Simulation summary

C13H15FN2O2 [C2/c]; r²SCAN+rVV10; energy of formation: -0.33 eV/atom
In3S4Sb [P-1]; r²SCAN+rVV10; energy of formation: -0.62 eV/atom
Cu2Ge4TiV [P4mm]; DFT-HSE06 (remark: doubtful: it includes the strain energy of another functional's geometry); energy of formation: -0.25 eV/atom
A15 GeV3 [Pm-3n]; DFT-PBEsol; energy of formation: -0.39 eV/atom; vs experiment: formation enthalpy -141.2 kJ/mol (cubic, 298 K)
Sr6Sb3O2 [I4/mmm]; r²SCAN+rVV10; energy of formation: -1.87 eV/atom
fluorite-type AuIn2; r²SCAN+rVV10; energy of formation: -0.29 eV/atom; vs experiment: formation enthalpy -18 kcal/mol (298.15 K)
Al4CaCuGe2 [R-3m]; r²SCAN+rVV10+SOC; energy of formation: -0.38 eV/atom
CaCdCu4O6 [Pmm2]; SevenNet-0 (machine-learned potential); energy of formation: -1.05 eV/atom
FeSiU [Pnma], no spin; DFT-r2SCAN; energy of formation: -0.26 eV/atom
GeLaZn [P4/nmm]; PET-OMAD-S (machine-learned potential); energy of formation: -0.52 eV/atom
HgCd2SSe2 [P3m1]; PET-MAD-S 1.6 (machine-learned potential); energy of formation: -0.61 eV/atom
HfRuSi [P-62m]; SCAN (remark: doubtful: it includes the strain energy of another functional's geometry); energy of formation: -1.00 eV/atom
TaMoN2 [Pmm2]; RPA@r²SCAN; energy of formation: -0.79 eV/atom
beta-silver carbonate; DFT-r2SCAN; energy of formation: -0.82 eV/atom; vs experiment: Ag2CO3 (P21/m): formation enthalpy -505 kJ/mol (298 K)
C2LaNSc2 [P-3m1]; DFT-HSE06; energy of formation: -0.37 eV/atom
Ag2CdSSnTe3 [P1]; DFT-r2SCAN; energy of formation: -0.30 eV/atom
RbNaMoO4 [P21/m]; DFT-r2SCAN; energy of formation: -2.20 eV/atom
NpO8Pa2Pb [I-4m2]; DFT-r2SCAN; energy of formation: -3.38 eV/atom
As2NiS4 [P2_1/c]; r²SCAN+rVV10; energy of formation: -0.12 eV/atom
AgAlPdZr [F-43m]; DFT (LDA); energy of formation: -0.55 eV/atom
HgMg3S4 [P-43m]; DFT-HSE06; energy of formation: -1.24 eV/atom
CGeSi4 [Cm]; DFT-r2SCAN; energy of formation: 0.19 eV/atom
Au8BaSn3Sr2 [C2/m]; DFT-r2SCAN; energy of formation: -0.59 eV/atom
Hf3Ni4Ti3Zn2 [I4/mmm]; DFT-r2SCAN; energy of formation: -0.29 eV/atom